Simulation summary

formula; symmetry; case; theory; remark; result
tetragonal Ca2RhPd3Ga4; P-4m2; -; r2SCAN meta-GGA; -; "bare intraband plasma frequency ħω_p 4.61 eV; minimum Drude plasma frequency over polarization directions 4.18 eV; energy of the lowest plasmon mode 12.79 eV; Q_LSP (−ε′/ε″) at 633 nm 0.80; absorptance averaged over the solar spectrum in the opaque limit 30 %; daylight transmittance of a 10 nm film 32 %"
orthorhombic RbSrZnF6; Imma; -; r2SCAN meta-GGA; -; mean atomic volume 16.4 Å³ per atom
rhombohedral Sc8CS3; R-3m; -; r2SCAN meta-GGA; -; "mean atoms-in-molecules (AIM) basin volume for Sc 16.7 Å^3; mean atoms-in-molecules (AIM) basin volume for C 29.7 Å^3; mean atoms-in-molecules (AIM) basin volume for S 25.7 Å^3"
SrAg4Ga2; Cmmm; -; r2SCAN meta-GGA; -; "bandwidth of hyperbolic dispersion 0.00 eV; mean imaginary part of the interband dielectric function from 800 to 2500 nm 29"
monoclinic Pb2CdO2I2; C2/m; -; DFT-LDA; -; calculated minimum direct band gap 2.271 eV
K2AgSbO4; I-4; +1% biaxial strain in the (001) plane; r²SCAN+SOC; -; mean atomic volume 18.3 Å³ per atom
hexagonal Ta2NiZn3; P63/mmc; -; r2SCAN meta-GGA; metallic, and in good metals electrons carry most of the heat; "bulk-to-shear modulus ratio 1.76; speed of longitudinal sound waves 5.13 km s⁻¹; speed of sound (transverse waves) 2.92 km s⁻¹; mean sound velocity vm 3.24 km s⁻¹; Debye temperature θD 400 K; minimum phonon thermal conductivity 1.0 W/mK"
monoclinic In2GaAsPSb; Cm; sheared by +2.25% between the [100] and [010] axes; r2SCAN meta-GGA; -; "mean nearest-neighbour distance 2.505 angstrom; shortest As nearest-neighbour distance 2.513 angstrom; largest As–ligand distance in the first coordination shell 2.651 angstrom"